DFT results

compound, space group, method, remark, bulk over shear modulus, longitudinal sound speed [km/s], transverse sound speed [km/s], mean sound speed [km/s], Debye temperature [K], minimum lattice thermal conductivity [W/(m K)]
orthorhombic As2PtSr, Cmcm, r2SCAN, "metallic, and in good metals electrons carry most of the heat", 2.57, 3.98, 2.02, 2.26, 240, 0.57
hexagonal CuNiSr2, P63/mmc, r2SCAN+rVV10, "metallic, and in good metals electrons carry most of the heat", 2.55, 3.17, 1.61, 1.80, 174, 0.37
Y6GaS5, C2/m, r2SCAN, "metallic, and in good metals electrons carry most of the heat", 1.55, 5.80, 3.42, 3.79, 402, 0.90
rhombohedral Cr2Fe15Sm2, R-3m, r2SCAN, "metallic, and in good metals electrons carry most of the heat", 1.94, 5.38, 2.97, 3.31, 410, 1.1
trigonal Al2NbTi3, P-3m1, r2SCAN, "metallic, and in good metals electrons carry most of the heat", 1.89, 6.75, 3.76, 4.18, 488, 1.2
Y2CoRhAl4, Amm2, r2SCAN, "metallic, and in good metals electrons carry most of the heat", 1.97, 5.61, 3.09, 3.44, 389, 0.95
orthorhombic CuMn2Pd3, Pmmm, r2SCAN, "metallic, and in good metals electrons carry most of the heat", 2.37, 4.97, 2.58, 2.89, 355, 0.96
monoclinic GeO5SrTi, P21/c, r2SCAN, -, 2.41, 6.18, 3.19, 3.58, 455, 1.3
Fr2AgScBr6, Fm-3m, r2SCAN+rVV10, -, 2.37, 2.91, 1.52, 1.70, 158, 0.32
orthorhombic BRuW, Pnma, r2SCAN, "metallic, and in good metals electrons carry most of the heat", 1.93, 6.32, 3.50, 3.90, 512, 1.4
MgMnSiO4, Pnma, r2SCAN+U, -, 2.06, 7.61, 4.13, 4.61, 616, 1.8
monoclinic Ag2BiS4Sc, P2/m, r2SCAN, -, 4.11, 3.95, 1.69, 1.92, 207, 0.54
tetragonal Ni8V, I4/mmm, r2SCAN, "metallic, and in good metals electrons carry most of the heat", 2.15, 6.37, 3.41, 3.81, 516, 1.5
cubic Ir2TiZn, Fm-3m, r2SCAN, "metallic, and in good metals electrons carry most of the heat", 2.10, 5.27, 2.84, 3.17, 391, 1.0
monoclinic La8P4S3, C2/m, r2SCAN+rVV10, "metallic, and in good metals electrons carry most of the heat", 1.75, 4.94, 2.81, 3.13, 306, 0.64
orthorhombic Ga3NiRh4, Pmmm, r2SCAN, "metallic, and in good metals electrons carry most of the heat", 2.46, 5.59, 2.87, 3.21, 404, 1.1